DFT results

Sc2GeS4 (space group Pnma)
functional: r2SCAN shifted to the HSE06 gap
n∞: 2.81
electronic part of the relative permittivity (εel): 7.88
real part of the complex refractive index at 589 nm: 3.13
static electronic birefringence: 0.095
birefringence Δn at 589 nm: 0.143
photon energy hν at the 1 per micron onset of direct absorption: 2.30 eV

La3SbN2 (space group Pmmn)
functional: r2SCAN shifted to the HSE06 gap + spin-orbit coupling
n∞: 3.57
electronic part of the relative permittivity (εel): 12.8
real part of the complex refractive index at 589 nm: 3.75
static electronic birefringence: 0.994
birefringence Δn at 589 nm: 0.263
photon energy hν at the 1 per micron onset of direct absorption: 0.36 eV

Co2FeF6 (space group C2/m)
functional: r2SCAN+U shifted to the HSE06 gap
n∞: 1.56
electronic part of the relative permittivity (εel): 2.44
real part of the complex refractive index at 589 nm: 1.57
static electronic birefringence: 0.037
birefringence Δn at 589 nm: 0.039
reciprocal dispersive power: 57

Ga7S10 (space group R32)
functional: r2SCAN shifted to the HSE06 gap
n∞: 2.30
electronic part of the relative permittivity (εel): 5.31
real part of the complex refractive index at 589 nm: 2.40
static electronic birefringence: 0.021
birefringence Δn at 589 nm: 0.030
reciprocal dispersive power: 18

SnInLiF6 (space group P-31c)
functional: r2SCAN shifted to the HSE06 gap
n∞: 1.65
electronic part of the relative permittivity (εel): 2.71
real part of the complex refractive index at 589 nm: 1.68
static electronic birefringence: 0.002
birefringence Δn at 589 nm: 0.002
reciprocal dispersive power: 27

NaAgCa2Br6 (space group R3)
functional: r2SCAN+rVV10 shifted to the HSE06 gap
n∞: 1.80
electronic part of the relative permittivity (εel): 3.25
real part of the complex refractive index at 589 nm: 1.84
static electronic birefringence: 0.005
birefringence Δn at 589 nm: 0.005
reciprocal dispersive power: 33

MnBi2Cs4Cl12 (space group R-3m)
functional: r2SCAN+U+rVV10 shifted to the HSE06 gap
n∞: 1.87
electronic part of the relative permittivity (εel): 3.50
real part of the complex refractive index at 589 nm: 1.92
static electronic birefringence: 0.005
birefringence Δn at 589 nm: 0.005
reciprocal dispersive power: 22

KEuSe2O8 (space group P-1)
functional: r2SCAN shifted to the HSE06 gap
n∞: 1.72
electronic part of the relative permittivity (εel): 2.98
real part of the complex refractive index at 589 nm: 1.77
static electronic birefringence: 0.050
birefringence Δn at 589 nm: 0.064
reciprocal dispersive power: 17